DFT results

crystal, symmetry, system, functional, remark, result
cubic In2O3, -, substitutional tungsten impurity at the indium site paired with a substitutional tin impurity at the indium site, PBE0, -, transition level above valence band (+4/+3) 2.50 eV
monoclinic O9 Pt1 V3, "C2/c, no. 15", -, r2SCAN, -, states at the Fermi level 0.16 per eV per atom
tetragonal As1 Nb1, "I41md, no. 109", valence-band holes, r2SCAN with spin–orbit coupling, "The undoped crystal's own electrons and holes change the coefficient by 10 μV/K or more up to 10²⁰ per cm³ at 300 K, up to 10²⁰ at 600 K and up to 10²¹ at 900 K, and the second set's often at heavier doping and lower temperature too. Those values, of which some even have their sign reversed, hang on the overlap, and on giving electrons and holes the same relaxation time. r2SCAN can close a real gap. HSE06 gives these bands no gap", Seebeck coefficient at 600 K (doping 1e+18 per cm³) -8 μV/K; Seebeck coefficient at 600 K (doping 1e+19 per cm³) -5 μV/K; Seebeck coefficient at 600 K (doping 1e+20 per cm³) 28 μV/K; Seebeck coefficient at 600 K (doping 1e+21 per cm³) 59 μV/K
tetragonal Ga3 Mn1 Pt4 Sr2, "P-4m2, no. 115", -, r2SCAN, -, formation energy -0.9 eV/atom
triclinic C16H10ClNO2, "P-1, no. 2", -, HSE06, -, calculated band gap 3.4 eV
InCrTaO6, P42nm, -, r2SCAN+U, -, other spins edge below the valence band top 0.31 eV; other spins edge above the conduction band bottom 1.77 eV
tetragonal As1 S1 Th1 (1 0 1) surface, "P4/nmm, no. 129", slab thickness = 7.2 Å, PBEsol, -, surface energy 1.0 J/m2
triclinic Mn1 S6 Ta2, "P-1, no. 2", -, r2SCAN+rVV10, -, quadrupole coupling size (Ta) 664 MHz; highest NQR line (Ta) 131 MHz